## amorphous ZrO₂/crystalline WZr interface, with 4.5 interfacial O atoms per nm²
r²SCAN with HSE06 band edges results
remark: a learned potential made the glass; doubtful
hole barrier: 4.10 eV

## amorphous Al₂O₃/Ru₃Ag interface
r²SCAN with HSE06 band edges results
remark: a learned potential made the glass; doubtful
hole barrier: 4.125 eV

## amorphous HfO₂/TaY interface
r²SCAN with HSE06 band edges results
remark: a learned potential made the glass; doubtful
hole barrier: 4.56 eV

## amorphous Ti0.6Zr0.4O2 on 4H-SiC
r²SCAN with hybrid band edges results
remark: a learned potential made the glass
hole barrier: 2.144 eV

## Hf3Bi on amorphous Al2O3
r²SCAN with HSE06 band edges results
remark: a learned potential made the glass; doubtful
hole barrier: 4.58 eV

## amorphous Al2O3 on Ge(001)
r²SCAN with hybrid band edges results
remark: a learned potential made the glass; this method failed its lab check
hole barrier: 3.30 eV
photoemission threshold: 3.82 eV

## GaN–amorphous BScO₃ interface
r²SCAN with hybrid band edges results
remark: a learned potential made the glass
hole barrier: 1.29 eV

## amorphous Nb0.9Al0.1O2.4 on GaN
r²SCAN with hybrid band edges results
remark: a learned potential made the glass
hole barrier: 1.404 eV